Compound, Symmetry, Method, p-type doping limit above the VBM [eV], n-type doping limit below the CBM [eV]
Cu2BeGeS4, No. 82, "the study of doping limits (r²SCAN, against HSE06's band edges)", 0.08, 1.019